DFT results

Within vdW-DF-cx, monoclinic Cu6Sn5 is found to have a volume of the unit cell (Z = 4) of 774.4 Å³ and a volume per atom of 17.60 Å³.

orthorhombic tantalum niobium tungsten carbide TaNb2WC4 [Pmm2, No. 25] was studied in DFT (PBEsol), where its volume of the unit cell (8 atoms) equals 88.25 Å³.

L1₁-ordered CuPt was studied in MACE-MPA-0 (machine-learned potential), where its volume of the unit cell (hexagonal axes) equals 83.93 Å³ and its number of formula units Z equals 3.

Within DFT (r2SCAN), orthorhombic W-Cu-Pd compound W2CuPd3 [Pmm2, No. 25] is found to have a volume of the unit cell of 86.53 Å³ and a number of atoms in the cell of 6.